Computed values

Task: estimate the DFT (r2SCAN) result for monoclinic Pd₄BiSb₁₂ [P2₁].
Answer: volume of the conventional unit cell 889.8 Å³ and number of atoms in the cell 34

Task: estimate the non-SCC DFTB (tight binding) result for hexagonal SiC (silicon carbide) [P6₃mc].
Answer: cell volume 337.4 Å³, number of atoms in the cell 32 and volume per atom 10.54 Å³

Task: estimate the r2SCAN+rVV10 result for InSbS [P3m1].
Answer: unit cell volume 177.7 Å³ and number of formula units Z 2

Task: estimate the SevenNet-l3i5 (machine-learned potential) result for orthorhombic KLuSn₂O₆ [Amm2].
Answer: conventional cell volume 274.1 Å³ and number of formula units Z 2

Task: estimate the AM05 result for cubic Ag₃AsSe₄ [P-43m].
Answer: unit-cell volume (8 atoms) 211.3 Å³

Task: estimate the r2SCAN+rVV10 result for rhombohedral Co₃FeSe₈ [R-3].
Answer: unit cell volume (hexagonal axes) 594.7 Å³ and number of formula units Z 3

Q: What does vdW-DF-cx give for PtS2 [P-3m1]?
A: The cell volume V is 52.68 Å³, the number of atoms in the cell is 3 and the volume per atom is 17.56 Å³.

Task: estimate the RPBE result for cubic Ni₂HfGa [Fm-3m].
Answer: unit cell volume (Z = 4) 231.5 Å³

Q: What does hybrid DFT (HSE06) give for cubic Sc₃GaO₆ [Ia-3]?
A: The unit cell volume (Z = 8) is 910.4 Å³.

Q: What does r2SCAN+D3(BJ)-ATM give for triclinic AlPOTeSe₂ [P1]?
A: The unit-cell volume (6 atoms) is 151.8 Å³.

Task: estimate the DFT (r2SCAN) result for orthorhombic ZnAl₂SiN₄ [Pmc2₁].
Answer: cell volume 330.6 Å³ and number of formula units Z 4

Q: What does MACE-MPA-0 (machine-learned potential) give for TaNbMn2Ni4 [P4/mmm]?
A: The volume of the conventional unit cell is 103.0 Å³, the number of atoms in the cell is 8 and the volume per atom is 12.88 Å³.